Simulation summary

With r2SCAN meta-GGA, we obtain for Hf4NbN5 in I4/m a daylight through a 10 nm film of 35 %, a width of hyperbolic range of 0.00 eV and a mean interband ε2 from 800 to 2500 nm of 41.
With r2SCAN meta-GGA, we obtain for ScAgZn4 in P6/mmm a daylight through a 10 nm film of 34 %, a width of hyperbolic range of 0.00 eV and a mean interband ε2 from 800 to 2500 nm of 51.
Calculations on Cs2RbSnSb2 in Ibam with r²SCAN+rVV10 yield a daylight through a 10 nm film of 49 %, a width of hyperbolic range of 0.45 eV and a mean interband ε2 from 800 to 2500 nm of 3.1.
With r2SCAN meta-GGA, we obtain for Ni3PS in P21/m a daylight through a 10 nm film of 38 %, a width of hyperbolic range of 0.00 eV and a mean interband ε2 from 800 to 2500 nm of 34.
With r2SCAN meta-GGA, we obtain for YSc2ZrN4 in R3m a daylight through a 10 nm film of 88 %, a width of hyperbolic range of 0.06 eV and a mean interband ε2 from 800 to 2500 nm of 12.
Calculations on CaMgPd2Al2 in P-3m1 with r2SCAN meta-GGA yield a daylight through a 10 nm film of 42 %, a width of hyperbolic range of 0.25 eV and a mean interband ε2 from 800 to 2500 nm of 18.
Calculations on Ba4PdPtCl2 in P2/m with r²SCAN+rVV10 yield a daylight through a 10 nm film of 66 %, a width of hyperbolic range of 0.22 eV and a mean interband ε2 from 800 to 2500 nm of 4.1.
Calculations on SrMgRuGa2 in P4/mmm with r2SCAN meta-GGA yield a daylight through a 10 nm film of 34 %, a width of hyperbolic range of 0.00 eV and a mean interband ε2 from 800 to 2500 nm of 2.8.